DFT results

1. carbon [R-3m], CB electrons: r2SCAN with spin–orbit coupling (remark: The undoped crystal's own electrons and holes change the coefficient by 10 μV/K or more up to 10²⁰ per cm³ at 300 K, up to 10²⁰ at 600 K and up to 10²⁰ at 900 K, and the second set's often at heavier doping and lower temperature too. Those values hang on the overlap, and on giving electrons and holes the same relaxation time. r2SCAN can close a real gap. HSE06 gives these bands no gap) Seebeck coefficient S at T = 900 K and doping concentration 1e+18 cm⁻³ -3 μV/K, Seebeck coefficient S at T = 900 K and doping concentration 1e+19 cm⁻³ -7 μV/K, Seebeck coefficient S at T = 900 K and doping concentration 1e+20 cm⁻³ -42 μV/K
2. PrAgPb intermetallic [P63mc], CB electrons: HSE06 Seebeck coefficient S at T = 900 K and doping concentration 1e+18 cm⁻³ -28 μV/K, Seebeck coefficient S at T = 900 K and doping concentration 1e+19 cm⁻³ -29 μV/K, Seebeck coefficient S at T = 900 K and doping concentration 1e+20 cm⁻³ -32 μV/K, Seebeck coefficient S at T = 900 K and doping concentration 1e+21 cm⁻³ -44 μV/K
3. TlHP2O7 [P21/c], electrons: HSE06 with spin–orbit coupling Seebeck coefficient S at T = 900 K and doping concentration 1e+18 cm⁻³ -561 μV/K, Seebeck coefficient S at T = 900 K and doping concentration 1e+19 cm⁻³ -364 μV/K, Seebeck coefficient S at T = 900 K and doping concentration 1e+20 cm⁻³ -179 μV/K
4. CsCu2Sc3Te6 [C2/m], electrons: r2SCAN with spin–orbit coupling (remark: The undoped crystal's own electrons and holes change the coefficient by 10 μV/K or more up to 10¹⁹ per cm³ at 300 K, up to 10²⁰ at 600 K and up to 10²⁰ at 900 K, and the second set's often at heavier doping and lower temperature too. Those values, of which some even have their sign reversed, hang on the gap, and on giving electrons and holes the same relaxation time. r2SCAN usually makes a gap too narrow. HSE06 gives these bands a gap of 0.47 eV) Seebeck coefficient S at T = 900 K and doping concentration 1e+18 cm⁻³ 11 μV/K, Seebeck coefficient S at T = 900 K and doping concentration 1e+19 cm⁻³ -5 μV/K, Seebeck coefficient S at T = 900 K and doping concentration 1e+20 cm⁻³ -135 μV/K, Seebeck coefficient S at T = 900 K and doping concentration 1e+21 cm⁻³ -117 μV/K
5. Hg2CdTeSe2 [Cmc21], electrons: r2SCAN with spin–orbit coupling (remark: The undoped crystal's own electrons and holes change the coefficient by 10 μV/K or more up to 10¹⁸ per cm³ at 300 K, up to 10¹⁸ at 600 K and up to 10¹⁹ at 900 K, and the second set's often at heavier doping and lower temperature too. Those values hang on the gap, and on giving electrons and holes the same relaxation time. r2SCAN usually makes a gap too narrow. HSE06 gives these bands a gap of 0.29 eV) Seebeck coefficient S at T = 900 K and doping concentration 1e+18 cm⁻³ -83 μV/K, Seebeck coefficient S at T = 900 K and doping concentration 1e+19 cm⁻³ -94 μV/K
6. orthorhombic tungsten(VI) oxide [Pbcn], holes: r2SCAN with spin–orbit coupling Seebeck coefficient S at T = 900 K and doping concentration 1e+18 cm⁻³ 875 μV/K, Seebeck coefficient S at T = 900 K and doping concentration 1e+19 cm⁻³ 677 μV/K, Seebeck coefficient S at T = 900 K and doping concentration 1e+20 cm⁻³ 479 μV/K, Seebeck coefficient S at T = 900 K and doping concentration 1e+21 cm⁻³ 281 μV/K
7. strontium calcium antimonide (Sr2Ca3Sb4) [P21/c], holes: HSE06 with spin–orbit coupling Seebeck coefficient S at T = 900 K and doping concentration 1e+18 cm⁻³ -105 μV/K, Seebeck coefficient S at T = 900 K and doping concentration 1e+19 cm⁻³ -12 μV/K, Seebeck coefficient S at T = 900 K and doping concentration 1e+20 cm⁻³ 249 μV/K, Seebeck coefficient S at T = 900 K and doping concentration 1e+21 cm⁻³ 113 μV/K
8. chalcopyrite copper gallium telluride, CB electrons: r2SCAN with spin–orbit coupling (remark: The undoped crystal's own electrons and holes change the coefficient by 10 μV/K or more up to 10¹⁸ per cm³ at 900 K, and the second set's often at heavier doping and lower temperature too. Those values hang on the gap, and on giving electrons and holes the same relaxation time. r2SCAN usually makes a gap too narrow. HSE06 gives these bands a gap of 1.18 eV) Seebeck coefficient S at T = 900 K and doping concentration 1e+18 cm⁻³ -369 μV/K, Seebeck coefficient S at T = 900 K and doping concentration 1e+19 cm⁻³ -402 μV/K, Seebeck coefficient S at T = 900 K and doping concentration 1e+20 cm⁻³ -241 μV/K, Seebeck coefficient S at T = 900 K and doping concentration 1e+21 cm⁻³ -108 μV/K